r2SCAN+rVV10 with HSE06 band edges gives a Cd-on-Te antisite in MgCd<sub>3</sub>Te<sub>4</sub> [I-42m, tetragonal] (remark: further charges may be stable) a ZPL (h⁺ capture at q = 0) of 1.01 eV, a lattice relaxation energy for hole capture by the 0 charge state of 0.52 eV, a mean phonon energy ħω for hole capture at q = 0 of 11 meV, a Huang–Rhys factor S (lower bound, hole capture, q = 0) of 45.4, a classical NMP hole-capture barrier (initial charge state 0) of 0.12 eV and an emission peak energy for radiative hole capture in charge state 0 of 0.49 eV.

r2SCAN with HSE06 band edges predicts that interstitial Ti in Ti3O3N2 [Cm] has a ZPL (h⁺ capture at q = +3) of 2.00 eV, a lattice relaxation energy for hole capture by the +3 charge state of 0.50 eV, a mean phonon energy ħω for hole capture at q = +3 of 73 meV, a Huang–Rhys factor S (lower bound, hole capture, q = +3) of 6.9, a classical NMP hole-capture barrier (initial charge state +3) of 1.11 eV and an emission peak energy for radiative hole capture in charge state +3 of 1.50 eV.

r2SCAN with HSE06 band edges gives a missing Mg atom in calcium ferrite-type magnesium aluminium oxide [Pnma, orthorhombic] (remark: further charges may be stable) a ZPL of the conduction-band-to-defect transition (initial charge state -1) of 5.34 eV, a Franck–Condon shift for electron capture at charge -1 of 1.60 eV, a mean phonon energy ħω for electron capture at q = -1 of 74 meV, a Huang–Rhys factor (lower bound) for electron capture in the -1 charge state of 21.7, a classical ΔE<sub>b</sub> for nonradiative electron capture at charge -1 of 2.18 eV and a luminescence peak if a centre of charge -1 captures an electron radiatively of 3.74 eV.

r2SCAN with HSE06 band edges predicts that Cl substituting for F in rutile magnesium difluoride [P4<sub>2</sub>/mnm, tetragonal] has a ZPL of the conduction-band-to-defect transition (initial charge state +1) of 7.85 eV.

r2SCAN with HSE06 band edges predicts that a Dy interstitial in A-type dysprosium sesquioxide has a ZPL (h⁺ capture at q = +2) of 4.16 eV, a lattice relaxation energy for hole capture by the +2 charge state of 0.62 eV, an emission peak energy for radiative hole capture in charge state +2 of 3.54 eV and a free-to-bound emission linewidth at 300 K (hole capture in charge state +2) of 0.55 eV.

r2SCAN with HSE06 band edges gives Ba substituting for K in K<sub>2</sub>HfH<sub>6</sub> [P-62m, hexagonal] (remark: further charges may be stable) a ZPL (h⁺ capture at q = 0) of 4.06 eV, a lattice relaxation energy for hole capture by the 0 charge state of 0.31 eV, a mean phonon energy ħω for hole capture at q = 0 of 92 meV, a Huang–Rhys factor S (lower bound, hole capture, q = 0) of 3.4, a classical NMP hole-capture barrier (initial charge state 0) of 11.33 eV and an emission peak energy for radiative hole capture in charge state 0 of 3.75 eV.

r2SCAN with HSE06 band edges gives a Pd interstitial in Rb<sub>3</sub>PdH<sub>5</sub> [P4/mbm, tetragonal] (remark: further charges may be stable) a ZPL of the conduction-band-to-defect transition (initial charge state +1) of 2.91 eV, a Franck–Condon shift for electron capture at charge +1 of 0.87 eV, a mean phonon energy ħω for electron capture at q = +1 of 95 meV, a classical ΔE<sub>b</sub> for nonradiative electron capture at charge +1 of 1.21 eV, a luminescence peak if a centre of charge +1 captures an electron radiatively of 2.05 eV and an emission linewidth at 300 K for electron capture by the +1 charge state of 0.69 eV.

r2SCAN with HSE06 band edges gives a Cl-on-O antisite in Ca<sub>2</sub>VO<sub>4</sub>Cl [Pbcm, orthorhombic] (8e site (0.46, 0.23, 0.62)) (remark: further charges may be stable) a ZPL (h⁺ capture at q = 0) of 3.04 eV, a lattice relaxation energy for hole capture by the 0 charge state of 1.15 eV, a mean phonon energy ħω for hole capture at q = 0 of 64 meV, a Huang–Rhys factor S (lower bound, hole capture, q = 0) of 18.0 and an emission peak energy for radiative hole capture in charge state 0 of 1.89 eV.

r2SCAN with HSE06 band edges predicts that Ni substituting for Cu in BaCu<sub>2</sub>Se<sub>2</sub> [Pnma, orthorhombic] (crystallographic site 4c, frac. coords. [0.08, 0.25, 0.46]) has a ZPL (h⁺ capture at q = -1) of 1.14 eV, a lattice relaxation energy for hole capture by the -1 charge state of 0.17 eV, a mean phonon energy ħω for hole capture at q = -1 of 15 meV, a Huang–Rhys factor S (lower bound, hole capture, q = -1) of 11.8, a classical NMP hole-capture barrier (initial charge state -1) of 1.35 eV and an emission peak energy for radiative hole capture in charge state -1 of 0.97 eV.

r2SCAN with HSE06 band edges gives Li on Sb's site in Li3SbO4 [P2/c] a ZPL of the conduction-band-to-defect transition (initial charge state -1) of 2.60 eV, a Franck–Condon shift for electron capture at charge -1 of 1.86 eV, a mean phonon energy ħω for electron capture at q = -1 of 78 meV, a Huang–Rhys factor (lower bound) for electron capture in the -1 charge state of 24.0 and a classical ΔE<sub>b</sub> for nonradiative electron capture at charge -1 of 0.07 eV.

r2SCAN+rVV10 with HSE06 band edges gives Li substituting for Ca in Ba<sub>2</sub>CaTe<sub>3</sub> [P-3m1, trigonal] (remark: further charges may be stable) a ZPL of the conduction-band-to-defect transition (initial charge state 0) of 1.83 eV, a Franck–Condon shift for electron capture at charge 0 of 0.46 eV, a mean phonon energy ħω for electron capture at q = 0 of 17 meV, a Huang–Rhys factor (lower bound) for electron capture in the 0 charge state of 26.4, a classical ΔE<sub>b</sub> for nonradiative electron capture at charge 0 of 1.04 eV and a luminescence peak if a centre of charge 0 captures an electron radiatively of 1.38 eV.

r2SCAN+rVV10 with HSE06 band edges predicts that Al substituting for Zn in ZnMoTeO<sub>6</sub> [P2<sub>1</sub>2<sub>1</sub>2, orthorhombic] (remark: further charges may be stable) has a ZPL (h⁺ capture at q = 0) of 3.20 eV, a lattice relaxation energy for hole capture by the 0 charge state of 0.99 eV, a mean phonon energy ħω for hole capture at q = 0 of 70 meV, a Huang–Rhys factor S (lower bound, hole capture, q = 0) of 14.2, a classical NMP hole-capture barrier (initial charge state 0) of 1.23 eV and an emission peak energy for radiative hole capture in charge state 0 of 2.21 eV.

HSE06 hybrid DFT predicts that Co substituting for Zr in tetragonal zirconium(IV) oxide (remark: further charges may be stable) has a ZPL of the conduction-band-to-defect transition (initial charge state -1) of 3.69 eV, a Franck–Condon shift for electron capture at charge -1 of 1.17 eV, a mean phonon energy ħω for electron capture at q = -1 of 65 meV, a Huang–Rhys factor (lower bound) for electron capture in the -1 charge state of 18.2, a classical ΔE<sub>b</sub> for nonradiative electron capture at charge -1 of 1.34 eV and a luminescence peak if a centre of charge -1 captures an electron radiatively of 2.51 eV.

r2SCAN with HSE06 band edges predicts that a missing Ge atom in chalcopyrite magnesium germanium diarsenide (remark: further charges may be stable) has a ZPL (h⁺ capture at q = -2) of 1.16 eV, a lattice relaxation energy for hole capture by the -2 charge state of 0.57 eV, a mean phonon energy ħω for hole capture at q = -2 of 9 meV, a Huang–Rhys factor S (lower bound, hole capture, q = -2) of 64.3, a classical NMP hole-capture barrier (initial charge state -2) of 0.15 eV and an emission peak energy for radiative hole capture in charge state -2 of 0.59 eV.

r2SCAN with HSE06 band edges gives O vacancy in La2ZnTiO6 [P21/c] (site 4e at 0.34 0.22 0.04) a ZPL (h⁺ capture at q = +1) of 3.15 eV.

r2SCAN with HSE06 band edges gives La substituting for Sr in Sr<sub>2</sub>BiV<sub>3</sub>O<sub>11</sub> [P-1, triclinic] (crystallographic site 2i, (x, y, z) = (0.15, 0.25, 0.48)) (remark: further charges may be stable) a ZPL (h⁺ capture at q = 0) of 2.96 eV, a lattice relaxation energy for hole capture by the 0 charge state of 1.01 eV, a mean phonon energy ħω for hole capture at q = 0 of 72 meV, a Huang–Rhys factor S (lower bound, hole capture, q = 0) of 14.0, a classical NMP hole-capture barrier (initial charge state 0) of 0.93 eV and an emission peak energy for radiative hole capture in charge state 0 of 1.94 eV.

HSE06 hybrid DFT gives C on Al's site in alpha-Al2O3 [R-3c] a ZPL (h⁺ capture at q = 0) of 4.68 eV, a lattice relaxation energy for hole capture by the 0 charge state of 2.16 eV, a mean phonon energy ħω for hole capture at q = 0 of 93 meV, a Huang–Rhys factor S (lower bound, hole capture, q = 0) of 23.2, a classical NMP hole-capture barrier (initial charge state 0) of 0.73 eV and an emission peak energy for radiative hole capture in charge state 0 of 2.52 eV.

HSE06 hybrid DFT predicts that a Si interstitial in sinoite (disilicon dinitride oxide) has a ZPL (h⁺ capture at q = 0) of 3.85 eV, a lattice relaxation energy for hole capture by the 0 charge state of 1.63 eV, a mean phonon energy ħω for hole capture at q = 0 of 59 meV, a Huang–Rhys factor S (lower bound, hole capture, q = 0) of 27.4, a classical NMP hole-capture barrier (initial charge state 0) of 0.76 eV and an emission peak energy for radiative hole capture in charge state 0 of 2.22 eV.

r2SCAN with HSE06 band edges predicts that a missing Al atom in alpha-aluminium trifluoride [R-3c, rhombohedral] has a ZPL of the conduction-band-to-defect transition (initial charge state -2) of 3.99 eV, a Franck–Condon shift for electron capture at charge -2 of 2.17 eV, a mean phonon energy ħω for electron capture at q = -2 of 65 meV, a Huang–Rhys factor (lower bound) for electron capture in the -2 charge state of 33.4, a classical ΔE<sub>b</sub> for nonradiative electron capture at charge -2 of 0.38 eV and a luminescence peak if a centre of charge -2 captures an electron radiatively of 1.82 eV.

r2SCAN with HSE06 band edges gives O vacancy in BaAu2O4 [I41/a] a ZPL (h⁺ capture at q = -1) of 2.24 eV, a lattice relaxation energy for hole capture by the -1 charge state of 0.37 eV, a mean phonon energy ħω for hole capture at q = -1 of 39 meV, a Huang–Rhys factor S (lower bound, hole capture, q = -1) of 9.6, a classical NMP hole-capture barrier (initial charge state -1) of 2.32 eV and an emission peak energy for radiative hole capture in charge state -1 of 1.86 eV.

r2SCAN with HSE06 band edges predicts that a Br interstitial in Pb<sub>2</sub>(BO<sub>3</sub>)Br [P321, trigonal] has a ZPL of the conduction-band-to-defect transition (initial charge state 0) of 3.20 eV, a Franck–Condon shift for electron capture at charge 0 of 1.61 eV, a luminescence peak if a centre of charge 0 captures an electron radiatively of 1.60 eV and an emission linewidth at 300 K for electron capture by the 0 charge state of 0.70 eV.

r2SCAN with HSE06 band edges predicts that a Ca-on-In antisite in Ca<sub>3</sub>In<sub>2</sub>Si<sub>3</sub>O<sub>12</sub> [Ia-3d, cubic] has a ZPL of the conduction-band-to-defect transition (initial charge state 0) of 4.19 eV, a Franck–Condon shift for electron capture at charge 0 of 1.36 eV, a mean phonon energy ħω for electron capture at q = 0 of 66 meV, a Huang–Rhys factor (lower bound) for electron capture in the 0 charge state of 20.5, a classical ΔE<sub>b</sub> for nonradiative electron capture at charge 0 of 1.48 eV and a luminescence peak if a centre of charge 0 captures an electron radiatively of 2.84 eV.

r2SCAN with HSE06 band edges predicts that a La interstitial in scheelite lanthanum orthoniobate has a ZPL (h⁺ capture at q = +2) of 3.50 eV, a lattice relaxation energy for hole capture by the +2 charge state of 1.15 eV, an emission peak energy for radiative hole capture in charge state +2 of 2.35 eV and a free-to-bound emission linewidth at 300 K (hole capture in charge state +2) of 0.69 eV.

r2SCAN+rVV10 with HSE06 band edges gives O substituting for F in Sn(PF<sub>6</sub>)F [P1, triclinic] (1a position with (x, y, z) = (0.03, 0.95, 0.43)) a ZPL of the conduction-band-to-defect transition (initial charge state 0) of 4.79 eV, a Franck–Condon shift for electron capture at charge 0 of 1.85 eV, a mean phonon energy ħω for electron capture at q = 0 of 57 meV, a classical ΔE<sub>b</sub> for nonradiative electron capture at charge 0 of 1.18 eV, a luminescence peak if a centre of charge 0 captures an electron radiatively of 2.95 eV and an emission linewidth at 300 K for electron capture by the 0 charge state of 0.85 eV.